LDA predicts that RbAlHf2O6 (P4/mmm) has a unit-cell volume (10 atoms) of 138.0 Å³.

r²SCAN predicts that Ti6IrAu (Pm-3) has a unit-cell volume (Z = 1) of 128.8 Å³ and a volume per atom of 16.10 Å³.

GGA-PBEsol predicts that ZnCd5O6 (R32) has a unit cell volume (hexagonal axes, 36 atoms) of 523.1 Å³.

GGA-PBEsol gives TaWO4 (P-42_1m) a unit cell volume of 136.4 Å³ and a number of atoms in the cell of 12.

r²SCAN predicts that double perovskite Ca2ScTaO6 has a cell volume V of 243.8 Å³ and a number of formula units Z of 2.

HSE gives Hg2SnSiBi4 (I-4) a cell volume (16 atoms) of 575.7 Å³.

r²SCAN predicts that fluorite-type CoSi2 has a unit cell volume (12 atoms) of 150.1 Å³ and a volume per atom of 12.51 Å³.

r²SCAN predicts that La3CoIn3Ge2 (P-62m) has a unit-cell volume (9 atoms) of 219.7 Å³ and a volume per atom of 24.41 Å³.

r²SCAN+rVV10 gives BiAl(BO3)2 (R-3) a unit cell volume (hexagonal axes) of 303.0 Å³, a number of formula units Z of 3 and a volume per atom of 10.10 Å³.

GGA-PBEsol predicts that Ga5AlP6 (R3) has a unit-cell volume (hexagonal axes) of 725.7 Å³ and a number of atoms in the cell of 36.

GGA-PBEsol gives LaPt4Pd (P-6m2) a unit cell volume of 109.1 Å³ and a number of atoms in the cell of 6.

CHGNet 0.3.0 (machine-learned potential) gives Hf2N (P4_2/mnm) a unit cell volume of 93.36 Å³ and a number of atoms in the cell of 6.

rev-vdW-DF2 predicts that Hf4ZrCN4 (Imm2) has a cell volume of 236.3 Å³, a number of formula units Z of 2 and a volume per atom of 11.82 Å³.

r²SCAN predicts that MgMnNi2 (Fm-3m) has a unit cell volume (16 atoms) of 205.4 Å³.

r²SCAN gives Ba2CePuO6 (P2_1/c) a cell volume V of 339.6 Å³ and a number of formula units Z of 2.

EAM (force field) gives Fe3Ni (Immm) a unit-cell volume of 89.97 Å³ and a number of formula units Z of 2.

HSE predicts that Ge2SiS6 (Ibam) has a unit cell volume of 878.0 Å³ and a number of atoms in the cell of 36.

PET-OMat-S (machine-learned potential) gives MnFe6Pt2Co (P4mm) a unit cell volume (Z = 1) of 124.2 Å³.

rev-vdW-DF2 predicts that Pb5SSe2Te2 (I4mm) has a unit cell volume of 620.0 Å³, a number of formula units Z of 2 and a volume per atom of 31.00 Å³.

GGA-PBEsol gives Mg4IrNiIn2 (P-6m2) a unit cell volume of 149.5 Å³, a number of formula units Z of 1 and a volume per atom of 18.68 Å³.

r²SCAN+rVV10 gives LaSc2NbS6 (P-1) a conventional cell volume (80 atoms) of 1708 Å³.

MS-PBEl gives L12 TiPt3 a volume of the conventional unit cell (Z = 1) of 59.34 Å³ and a volume per atom of 14.84 Å³.

GFN1-xTB (tight binding) predicts that Ge3C2 (Cm) (remark: doubtful: it relaxed to a cell whose proportions differ from the given one's by over 8%) has a unit cell volume of 292.4 Å³ and a number of atoms in the cell of 20.

r²SCAN+rVV10 predicts that YThSb2 (I4_1/amd) has a unit cell volume of 495.4 Å³ and a number of atoms in the cell of 16.